* Ba$_3$TeO$_4$Br$_2$ in Amm2, No. 38: r2SCAN+rVV10 average Bader charge of Ba 1.56 e, average Bader charge of Te 2.24 e, average Bader charge of Br -0.81 e, average Bader charge of O -1.33 e
* amorphous Si80P20 oxide: r2SCAN+rVV10 (remark: a learned potential made the glass) gravimetric density 2.299 g/cm3, Young's modulus (Y) 60.154 GPa, average cation coordination number 4.026, average bond length 1.606 Å, formation energy per atom (E$_{form}$) -2.803 eV per atom
* PdSnSe$_4$ (palladium tin selenide) in C2/m, No. 12: vdW-DF2 average volume per atom 26.8 Å³ per atom
* NiHf2S4 in Cm: r2SCAN + spin-orbit coupling r2SCAN gap with SOC 0.28 eV
* SrCN$_2$ (01$\bar{1}$2) (R$\bar{3}$m)/Ga$_2$O$_3$ (100) (C2/m) interface: r2SCAN+rVV10 work of separation 0.887 J/m², minimum distance across the interface d$_{min}$ 2.08 Å, interface dipole potential step ΔV -1.78 eV
* C13H11ClN2O2 in P-1: r2SCAN+rVV10 average Bader charge of C 0.29 e, average Bader charge of H 0.16 e, average Bader charge of O -1.26 e, average Bader charge of N -1.34 e, average Bader charge of Cl -0.26 e
* Sr$_3$Fe$_2$O$_5$ (strontium iron oxide) in Immm, No. 71: r2SCAN+U average volume per atom 14.6 Å³ per atom
* NaLi$_3$Np$_2$Se$_6$ (sodium lithium neptunium selenide) in C2/m, No. 12: r2SCAN shifted to the HSE06 gap long-wavelength refractive index 2.57, ε$_∞$ 6.60, refractive index at 589 nm 2.99, Δn (long-wavelength limit) 0.258, birefringence at a wavelength of 589 nm 0.562, optical absorption edge at 1 μm⁻¹ (direct transitions only) 1.63 eV